r²SCAN gives Tl solute in Pd at 400 K a free energy change per solute atom on segregation from the bulk to grain boundaries of -0.270 eV, a segregation energy at the most favorable site of -0.437 eV and a solute misfit volume of 6.194 Å³.
r²SCAN gives Sc solute in Mo at 500 K a free energy change per solute atom on segregation from the bulk to grain boundaries of -0.604 eV, a segregation energy at the most favorable site of -0.860 eV and a solute misfit volume of 2.910 Å³.